Simulation summary

Formula, Space group, Case, Theory, Result
P63/mmc MoS2(0001) on Fm-3m Na2Se(111), -, -, r2SCAN+rVV10, work per unit area to separate the interface into two free surfaces 0.300 J/m2; shortest nearest-neighbor distance across the interface 2.87 Å; interfacial dipole 0.616 eV
MgInGa2, P4/mmm, -, r2SCAN meta-GGA, reflectance at a wavelength of 450 nm 87 %; reflectance at a wavelength of 550 nm 85 %; reflectance at a wavelength of 633 nm 88 %; reflectance at a wavelength of 650 nm 88 %
orthorhombic Pd3B(110)/rhombohedral B(01-12) junction, -, -, r2SCAN+rVV10, shortest nearest-neighbor distance across the interface 1.74 Å; interfacial dipole -0.13 eV
Ba2Cd2O2TeSe, P3m1, -, r2SCAN+rVV10, me* (∥ ab) 0.20 m0; electron effective mass along c 0.55 m0
MgBe2SeS2, Cc, -2.4% uniaxial strain along [001], PBE0-1/3+SOC, calculated Eg (direct) 5.123 eV; energy difference ΔE with respect to the unstrained lattice 3.420 meV/atom; σ_uniaxial (tensile > 0) -2.559 GPa
CsAsSTe, R3m, -, HSE06 hybrid DFT, softest optical mode frequency at q = 0 (negative if unstable) -74.55 cm⁻¹
Ag3NbSe2S2, Cmm2, F on S's site, r2SCAN+rVV10 with HSE06 band edges, emission linewidth at 300 K for hole capture by the 0 charge state 0.36 eV
Ba5As4, Cmce, "(001) surface, terminated by 2 Ba over As, from the bulk band edges", r2SCAN+rVV10, surface IP 2.08 eV